Calculated properties

PET-OMAD-S (machine-learned potential) run on SbInS3 (space group P21/m) finished: unit cell volume = 237.8 Å³, number of formula units Z = 2
DFT-r2SCAN run on stronadelphite (Sr5(PO4)3F) finished: volume of the conventional unit cell (Z = 2) = 597.7 Å³
DFT-r2SCAN run on CuPt2S4 (space group Fd-3m) finished: volume of the unit cell (56 atoms) = 989.0 Å³
DFT-PBEsol run on ordered Ga0.4Al0.6As0.6Sb0.4 (space group R3m) finished: unit cell volume (hexagonal axes, 30 atoms) = 760.5 Å³, volume per atom = 25.35 Å³
HSEsol run on FrTlGeBr6 (space group F-43m) finished: cell volume V (Z = 4) = 1159 Å³
DFT-PBEsol run on La2AgNiSb2 (space group P-6m2) finished: cell volume (6 atoms) = 147.4 Å³
DFT-PBE run on Li4WO4 (space group I4/m) finished: cell volume (Z = 2) = 188.8 Å³
DFT-PBEsol run on In2BiSe (space group R-3m) finished: volume of the conventional unit cell (hexagonal axes) = 325.1 Å³, number of formula units Z = 3, volume per atom = 27.09 Å³
BLYP run on HfMo3N4 (space group P2/m) finished: unit cell volume = 88.28 Å³, number of formula units Z = 1
DFT-PBEsol run on In3SbS4 (space group I-42m) finished: volume of the unit cell (Z = 2) = 467.5 Å³, volume per atom = 29.22 Å³
vdW-DF2 run on MoBr3 (space group Pmmn) finished: unit cell volume (Z = 4) = 508.3 Å³
OFR2 run on LiMgLaPd2 (space group I-4m2) finished: volume of the unit cell (Z = 2) = 199.2 Å³, volume per atom = 19.92 Å³
DFT-r2SCAN run on AgInGa4Te2S2Se4 (space group P2) finished: volume of the unit cell = 371.5 Å³, number of formula units Z = 1
DFT-PBEsol run on ZnCd4Se5 (space group R3m) finished: unit cell volume (hexagonal axes) = 808.2 Å³, number of formula units Z = 3
DFT-PBEsol run on Rh4PtSi2 (space group R-3m) finished: conventional cell volume (hexagonal axes) = 295.9 Å³, number of formula units Z = 3, volume per atom = 14.09 Å³
rev-vdW-DF2 run on full-Heusler Ni2NbGa finished: unit cell volume = 211.4 Å³, number of atoms in the cell = 16, volume per atom = 13.21 Å³
WC run on Zn2GeTe4 (space group I-42m) finished: volume of the unit cell (14 atoms) = 412.6 Å³
SOGGA run on NbCrN (space group P4/nmm) finished: volume of the conventional unit cell = 64.83 Å³, number of formula units Z = 2
r²SCAN+U+rVV10 run on RbPuTiCl6 (space group C2/c) finished: cell volume V = 1142 Å³, number of formula units Z = 4
DFT (LDA) run on Cs2Ag2TiS4 (space group C222) finished: unit cell volume = 461.1 Å³, number of formula units Z = 2
PET-OMat-S (machine-learned potential) run on ordered AgCl0.8Br0.2 (space group I4/mmm) finished: unit-cell volume (20 atoms) = 452.5 Å³
DFT (LDA) run on Nb2C (space group P-3m1) finished: unit cell volume (Z = 1) = 40.75 Å³
r²SCAN+rVV10 run on LiBI4 (space group I-4) finished: unit-cell volume (12 atoms) = 417.5 Å³
DFT-r2SCAN run on ScHfW4 (space group F-43m) finished: cell volume = 437.5 Å³, number of formula units Z = 4, volume per atom = 18.23 Å³